First-principles data

With DFT (r2SCAN), we obtain for Sr2CrPt4Ga3 (space group P-4m2, #115) a number of electrons in occupied 4p states per Ga atom of 2.4 and a centroid of the occupied Ga 4p PDOS (EF = 0) of -3.37 eV.